First-principles data

r²SCAN run on tetragonal Ba2Pd4ZnAs3 (#115) finished: 5p orbital population per Ba atom (occupied states) = 6.0, mean energy of the filled barium 5p states measured from the Fermi level = -13.29 eV, 4d orbital population per Pd atom (occupied states) = 9.4, mean energy of the filled palladium 4d states measured from the Fermi level = -3.16 eV, 3d orbital population per Zn atom (occupied states) = 10, mean energy of the filled zinc 3d states measured from the Fermi level = -7.56 eV